Crystal & Symmetry & Functional & Result \\
\hline
Nb$_{2}$P$_{5}$ & Pnma, orthorhombic & r²SCAN & E above hull 19 meV atom⁻¹; cohesive energy (E$_{coh}$) 4.90 eV atom⁻¹; total density of states (TDOS) at E$_{F}$ 0.44 per eV per atom; unrenormalized Sommerfeld coefficient γ$_{0}$ 7.28 mJ/(mol K²); calculated density 5.05 g/cm^3 \\
Ta2IrSi2 & C2/m & r²SCAN & E above hull 121 meV atom⁻¹; cohesive energy (E$_{coh}$) 7.11 eV atom⁻¹; total density of states (TDOS) at E$_{F}$ 0.29 per eV per atom; unrenormalized Sommerfeld coefficient γ$_{0}$ 3.45 mJ/(mol K²); calculated density 13.45 g/cm^3; formation energy per atom including spin-orbit coupling -0.630 eV atom⁻¹ \\